Simulation summary

| Crystal | Symmetry | Functional | Remark | Result |
|---|---|---|---|---|
| CsGdSeS | P2/m, monoclinic | HSE06 | - | unit cell volume 253.6 Å³; number of formula units Z 2 |
| Ca₃Mg₃N₄ | C2, monoclinic | r²SCAN+D4 | - | unit cell volume 299.6 Å³; number of formula units Z 2; volume per atom 14.98 Å³ |
| hexagonal tungsten monocarbide | P-6m2, hexagonal | PBE+SOC | - | unit cell volume (2 atoms) 20.98 Å³ |
| ZrCoN₂ | R-3m, rhombohedral | PBEsol | not the ground state | unit cell volume (hexagonal axes) 116.9 Å³; number of formula units Z 3; volume per atom 9.743 Å³ |
| EuGd₂Se₄ | I-42d, tetragonal | PBE | - | unit cell volume 702.2 Å³; number of atoms in the cell 28; volume per atom 25.08 Å³ |
| Ba₂HfZrO₆ | P4/mmm, tetragonal | MACE-MPA-0 (machine-learned potential) | - | unit cell volume 151.4 Å³; number of atoms in the cell 10 |
| Ta₃NbHf₂C₆ | P3m1, trigonal | OFR2 | - | unit cell volume 137.7 Å³; number of atoms in the cell 12 |
| CaMgCo2Si2 | P-3m1 | PET-OMat-S (machine-learned potential) | - | unit cell volume 97.50 Å³; number of atoms in the cell 6 |
| Cd₂Zn₂S₃Se | P3m1, trigonal | LDA | - | unit cell volume (8 atoms) 173.9 Å³ |
| LiGaS2 | Pna21 | revPBE+D3 | - | unit cell volume 307.2 Å³; number of formula units Z 4 |
| Ca₂MnSnO₆ | P2₁/c, monoclinic | r²SCAN+U | - | unit cell volume (20 atoms) 227.0 Å³ |
| Ti₆MnP₂ | P-62m, hexagonal | PBEsol | - | unit cell volume 129.0 Å³; number of atoms in the cell 9 |
| ScPt₂Co | P4/mmm, tetragonal | PBEsol | - | unit cell volume 58.07 Å³; number of atoms in the cell 4 |
| Y8MnSc18N27 | C2/m | r²SCANh | - | unit cell volume (108 atoms) 1323 Å³ |
| GeNb₂O₆ | C2/c, monoclinic | HSE06 | - | unit cell volume (Z = 4) 454.3 Å³ |
| Pt₃Mg | Cmmm, orthorhombic | HSE06 | - | unit cell volume 121.2 Å³; number of atoms in the cell 8 |